DFT results

Task: estimate the RPBE result for a Ru3Ir(0001) slab [P63/mmc, #194] (remark: on (0001), next to Ir and Ru).
Answer: DFT-RPBE N2 dissociation barrier relative to the adsorbed molecule 2.20 eV, DFT-RPBE N2 dissociation barrier starting from the gas-phase molecule 1.87 eV, dissociative chemisorption energy of N2 with fragments on neighbouring sites at the RPBE level 1.10 eV and RPBE energy of the N2 dissociation transition state relative to the gas-phase molecule and clean surface 1.871 eV